DFT results

According to r²SCAN, N3WY in No. 63 has a distance between the nearest tungsten and nitrogen atoms of 1.82 angstrom and a distance between the nearest yttrium and nitrogen atoms of 2.38 angstrom.

According to PET-MAD-S 1.6 (machine-learned potential), ordered Sn0.5Si2.5As4 in No. 6 has a lowest optical-branch frequency at the BZ center (negative for an imaginary mode) of -79.97 cm^-1.